{"formula": "Zr4N5", "sg": "I4/m", "case": "(100) surface, 3.6 Å film", "xc": "DFT-PBEsol", "remark": "doubtful", "workfunction [eV]": 2.36}